Calculated properties

r2SCAN+U gives TlMnF4 (C2/c, No. 15) a TC of 36 K, a magnetic transition temperature from mean-field theory (MFT) of 70 K, a Curie-Weiss temperature θCW of 70 K, a magnon bandwidth of 18 meV, a Dsw of 11 meV Å² and an Aex of 0.19 pJ/m. In the lab, TlMnF4 (phase not stated) shows a Curie-Weiss temperature of -7 K (powder, magnetic susceptibility).